First-principles data

r²SCAN+rVV10 run on N2OZn4 (R3m, no. 160) finished: conventional cell volume (hexagonal axes, Z = 3) = 244.4 Å³, volume per atom = 11.64 Å³
r²SCAN run on ZrNb4O8 (P63/mmc) finished: volume of the unit cell (26 atoms) = 316.9 Å³, volume per atom = 12.19 Å³